[HSE06 hybrid DFT] SiC (space group Amm2), neutral C vacancy (next to 2 C), under +3% of biaxial strain in the (001) plane (on the ordered crystal's own axes), 32-atom cell: theoretical highest occupied to lowest unoccupied eigenvalue gap = 0.000 eV
[MS2] CuAu-ordered Ga2AsSb (space group P-4m2), under +2.4% of biaxial strain in the (001) plane: theoretical highest occupied to lowest unoccupied eigenvalue gap = 0.046 eV
[GGA-PBE] cubic ordered Mg0.75Zn0.25S (space group Pm-3m), neutral vacancy on the sulfur sublattice (next to 6 Mg), 32-atom cell: theoretical highest occupied to lowest unoccupied eigenvalue gap = 0.000 eV
[PBE0] hexagonal lanthanum oxide (space group P6/mmm), nitrogen on the oxygen site, 1 in 18: theoretical highest occupied to lowest unoccupied eigenvalue gap = 3.138 eV, net magnetic moment of the simulation cell (spin only) = 1 Bohr magnetons, largest atomic spin magnetic moment = 0.545 Bohr magnetons
[r2SCAN meta-GGA] SiGe (space group P-3m1), Pb substituting for Ge (site 2 of 3), 16.7% Pb: theoretical highest occupied to lowest unoccupied eigenvalue gap = 0.000 eV
[PBE+D3(BJ)] trigonal In3Ga3PAs5 (space group P3m1): theoretical highest occupied to lowest unoccupied eigenvalue gap = 0.000 eV
[AM05] cubic cobalt(II,III) oxide: theoretical highest occupied to lowest unoccupied eigenvalue gap = 0.062 eV
[GGA-PBE] cubic Si5C3 (space group P-43m), neutral silicon antisite on the carbon site, 32-atom cell: theoretical highest occupied to lowest unoccupied eigenvalue gap = 0.000 eV
[RPBE] trigonal ordered CdSe0.75Te0.25 (space group P3m1), iodine on the selenium site (site 1 of 3), under +2.4% of biaxial strain in the (0001) plane, 1 in 12: theoretical highest occupied to lowest unoccupied eigenvalue gap = 0.000 eV
[GGA-PBE] TiSnS4, phosphorus on the sulfur site (next to 1 Sn and 2 Ti) in a sheet, under -3% of biaxial strain in its plane, 1 in 24: theoretical highest occupied to lowest unoccupied eigenvalue gap = 0.000 eV
[optB88-vdW] monoclinic ordered Sn0.375Si0.625 (space group Pm), boron on the silicon site (site 10 of 10), 10% B: theoretical highest occupied to lowest unoccupied eigenvalue gap = 0.000 eV
[PBE+D3] trigonal In2GaN3 (space group P3m1), neutral lithium interstitial, 36-atom cell: theoretical highest occupied to lowest unoccupied eigenvalue gap = 0.000 eV